{"formula": "CuInZrSeS2", "sg": "Cmcm", "case": "electrons", "xc": "HSE06 with spin–orbit coupling", "Seebeck coefficient (1e+18 cm⁻³ doping, 600 K) [uV/K]": -704, "Seebeck coefficient (1e+19 cm⁻³ doping, 600 K) [uV/K]": -506, "Seebeck coefficient (1e+20 cm⁻³ doping, 600 K) [uV/K]": -308, "Seebeck coefficient (1e+21 cm⁻³ doping, 600 K) [uV/K]": -117}
{"formula": "PrAsO4", "sg": "I41/a", "case": "holes", "xc": "r²SCAN with spin–orbit coupling", "remark": "The holes are so heavy that they may hop rather than move in bands, which the calculation assumes", "Seebeck coefficient (1e+18 cm⁻³ doping, 600 K) [uV/K]": 862, "Seebeck coefficient (1e+19 cm⁻³ doping, 600 K) [uV/K]": 664, "Seebeck coefficient (1e+20 cm⁻³ doping, 600 K) [uV/K]": 465, "Seebeck coefficient (1e+21 cm⁻³ doping, 600 K) [uV/K]": 269}
{"formula": "BiCa4SbO", "sg": "I4mm", "case": "holes in the valence band", "xc": "r²SCAN with spin–orbit coupling", "remark": "The undoped crystal's own electrons and holes change the coefficient by 10 μV/K or more up to 10¹⁸ per cm³ at 900 K, and the second set's often at heavier doping and lower temperature too. Those values hang on the gap, and on giving electrons and holes the same relaxation time. r2SCAN usually makes a gap too narrow. HSE06 gives these bands a gap of 1.09 eV", "Seebeck coefficient (1e+18 cm⁻³ doping, 600 K) [uV/K]": 491, "Seebeck coefficient (1e+19 cm⁻³ doping, 600 K) [uV/K]": 300, "Seebeck coefficient (1e+20 cm⁻³ doping, 600 K) [uV/K]": 140, "Seebeck coefficient (1e+21 cm⁻³ doping, 600 K) [uV/K]": 38}
{"formula": "Sr3Ge2N2", "sg": "P21/m", "case": "holes", "xc": "HSE06 with spin–orbit coupling", "Seebeck coefficient (1e+18 cm⁻³ doping, 600 K) [uV/K]": -5, "Seebeck coefficient (1e+19 cm⁻³ doping, 600 K) [uV/K]": -5, "Seebeck coefficient (1e+20 cm⁻³ doping, 600 K) [uV/K]": -6, "Seebeck coefficient (1e+21 cm⁻³ doping, 600 K) [uV/K]": -9}
{"formula": "Na3As", "sg": "P63/mmc", "case": "mobile electrons", "xc": "r²SCAN with spin–orbit coupling", "remark": "The undoped crystal's own electrons and holes change the coefficient by 10 μV/K or more up to 10¹⁸ per cm³ at 900 K, and the second set's often at heavier doping and lower temperature too. Those values hang on the gap, and on giving electrons and holes the same relaxation time. r2SCAN usually makes a gap too narrow. HSE06 gives these bands a gap of 0.66 eV", "Seebeck coefficient (1e+18 cm⁻³ doping, 600 K) [uV/K]": -301, "Seebeck coefficient (1e+19 cm⁻³ doping, 600 K) [uV/K]": -132, "Seebeck coefficient (1e+20 cm⁻³ doping, 600 K) [uV/K]": -45}
{"formula": "Ge3AsP2", "sg": "C2/m", "case": "holes in the valence band", "xc": "r²SCAN with spin–orbit coupling", "remark": "The undoped crystal's own electrons and holes change the coefficient by 10 μV/K or more up to 10¹⁹ per cm³ at 900 K, and the second set's often at heavier doping and lower temperature too. Those values hang on the gap, and on giving electrons and holes the same relaxation time. r2SCAN usually makes a gap too narrow. HSE06 gives these bands a gap of 1.07 eV", "Seebeck coefficient (1e+18 cm⁻³ doping, 600 K) [uV/K]": 538, "Seebeck coefficient (1e+19 cm⁻³ doping, 600 K) [uV/K]": 345, "Seebeck coefficient (1e+20 cm⁻³ doping, 600 K) [uV/K]": 161, "Seebeck coefficient (1e+21 cm⁻³ doping, 600 K) [uV/K]": 35}
{"formula": "Zr2La2O7", "sg": "C2/m", "case": "holes in the valence band", "xc": "r²SCAN with spin–orbit coupling", "Seebeck coefficient (1e+18 cm⁻³ doping, 600 K) [uV/K]": 781, "Seebeck coefficient (1e+19 cm⁻³ doping, 600 K) [uV/K]": 583, "Seebeck coefficient (1e+20 cm⁻³ doping, 600 K) [uV/K]": 385, "Seebeck coefficient (1e+21 cm⁻³ doping, 600 K) [uV/K]": 192}
{"formula": "MnRbO4", "sg": "Pnma", "case": "holes in the valence band", "xc": "r²SCAN with spin–orbit coupling", "remark": "The holes are so heavy that they may hop rather than move in bands, which the calculation assumes", "Seebeck coefficient (1e+18 cm⁻³ doping, 600 K) [uV/K]": 835, "Seebeck coefficient (1e+19 cm⁻³ doping, 600 K) [uV/K]": 636, "Seebeck coefficient (1e+20 cm⁻³ doping, 600 K) [uV/K]": 438, "Seebeck coefficient (1e+21 cm⁻³ doping, 600 K) [uV/K]": 244}
{"formula": "altaite (PbTe)", "case": "holes in the valence band", "xc": "r²SCAN with spin–orbit coupling", "remark": "The undoped crystal's own electrons and holes change the coefficient by 10 μV/K or more up to 10¹⁸ per cm³ at 300 K, up to 10¹⁹ at 600 K and up to 10²⁰ at 900 K, and the second set's often at heavier doping and lower temperature too. Those values hang on the gap, and on giving electrons and holes the same relaxation time. r2SCAN usually makes a gap too narrow. HSE06 gives these bands a gap of 0.19 eV", "Seebeck coefficient (1e+18 cm⁻³ doping, 600 K) [uV/K]": 21, "Seebeck coefficient (1e+19 cm⁻³ doping, 600 K) [uV/K]": 243, "Seebeck coefficient (1e+20 cm⁻³ doping, 600 K) [uV/K]": 229, "Seebeck coefficient (1e+21 cm⁻³ doping, 600 K) [uV/K]": 102}
{"formula": "Ag2Te2O7", "sg": "Imma", "case": "electrons", "xc": "HSE06 with spin–orbit coupling", "Seebeck coefficient (1e+18 cm⁻³ doping, 600 K) [uV/K]": -472, "Seebeck coefficient (1e+19 cm⁻³ doping, 600 K) [uV/K]": -298, "Seebeck coefficient (1e+20 cm⁻³ doping, 600 K) [uV/K]": -123}
{"formula": "TaSrF7", "sg": "P21/m", "case": "holes in the valence band", "xc": "HSE06 with spin–orbit coupling", "remark": "The holes are so heavy that they may hop rather than move in bands, which the calculation assumes", "Seebeck coefficient (1e+18 cm⁻³ doping, 600 K) [uV/K]": 809, "Seebeck coefficient (1e+19 cm⁻³ doping, 600 K) [uV/K]": 611, "Seebeck coefficient (1e+20 cm⁻³ doping, 600 K) [uV/K]": 414, "Seebeck coefficient (1e+21 cm⁻³ doping, 600 K) [uV/K]": 224}
{"formula": "RhSi", "sg": "P21/c", "case": "holes", "xc": "r²SCAN with spin–orbit coupling", "remark": "The undoped crystal's own electrons and holes change the coefficient by 10 μV/K or more up to 10²⁰ per cm³ at 300 K, up to 10²¹ at 600 K and up to 10²¹ at 900 K, and the second set's often at heavier doping and lower temperature too. Those values, of which some even have their sign reversed, hang on the overlap, and on giving electrons and holes the same relaxation time. HSE06 gives these bands no gap", "Seebeck coefficient (1e+18 cm⁻³ doping, 600 K) [uV/K]": -14, "Seebeck coefficient (1e+19 cm⁻³ doping, 600 K) [uV/K]": -14, "Seebeck coefficient (1e+20 cm⁻³ doping, 600 K) [uV/K]": -8, "Seebeck coefficient (1e+21 cm⁻³ doping, 600 K) [uV/K]": 30}